Q: What does r2SCAN with hybrid band edges give for a-Lu$_2$Zr$_2$O$_7$/GaN (remark: a learned potential made the glass; this method failed a lab check: barrier for electrons)?
A: The conduction band offset of Lu$_2$Zr$_2$O$_7$ with respect to GaN is 1.554 eV.